DFT results

Task: estimate the r²SCAN+rVV10 result for Mg5SiAs2 (space group I-4m2).
Answer: unit cell volume 363.8 Å³ and number of formula units Z 2

Task: estimate the r²SCAN result for Nb2Se (space group C2/m).
Answer: unit cell volume 450.6 Å³, number of formula units Z 8 and volume per atom 18.77 Å³

Task: estimate the r²SCAN+rVV10 result for Mg2FeH4 (space group Cmcm).
Answer: unit cell volume (28 atoms) 249.2 Å³

Task: estimate the r²SCAN result for KTlO (space group C2/m).
Answer: unit cell volume (12 atoms) 281.5 Å³